DFT results

intermetallic FeBe3 (space group P4/mmm), -0.8% [110] uniaxial strain by DFT-PBEsol (remark: not the ground state) -> net magnetization 0.00 μB per atom